Calculated properties

formula & space group & theory & formation energy from the elements [eV atom⁻¹] & experiment \\
\hline
monoclinic CsH$_{2}$AsO$_{3}$S & Cm, #8 & r²SCAN & -1.3 & - \\
orthorhombic Rh$_{5}$Si$_{3}$ & Pbam, #55 & r²SCAN & -0.8 & - \\
ScNb2Al & P4/mmm & r²SCAN & -0.2 & - \\
cubic ZrZnF$_{6}$ & - & r²SCAN & -3.5 & - \\
SrFe2(SeO3)4 & P2/m & r2SCAN+U & -1.4 & - \\
orthorhombic Ni$_{2}$Y$_{4}$C$_{5}$ & Pmm2, #25 & r²SCAN & -0.5 & - \\
Sc2(CO3)3 & I213 & r²SCAN & -2.3 & - \\
monoclinic Bi$_{2}$IrBa$_{6}$ & P2$_{1}$/c, #14 & r2SCAN+rVV10 & -0.7 & - \\
orthorhombic Nb$_{2}$K$_{4}$S$_{11}$ & Pca2$_{1}$, #29 & PBE+D3 & -1.0 & - \\
trigonal SiBiSe$_{3}$ & P$\bar{3}$1m, #162 & r2SCAN+rVV10 & -0.5 & - \\
orthorhombic Sn$_{2}$Co$_{2}$Hf & Pmmn, #59 & r²SCAN & -0.2 & - \\
B2 CoFe & Pm$\bar{3}$m, #221 & r²SCAN & -0.2 & - \\
hexagonal VAlO$_{4}$ & P6$_{3}$mc, #186 & r²SCAN & -2.8 & - \\
monoclinic GaLaBaO$_{4}$ & P2$_{1}$/m, #11 & r²SCAN & -2.9 & - \\
cubic MgPo & F$\bar{4}$3m, #216 & HSE06+D3 & -0.7 & - \\
α-MoMnO$_{4}$ & C2/m, #12 & r2SCAN+U & -2.0 & formation enthalpy -284.8 kcal/mol (298 K, solution calorimetry) \\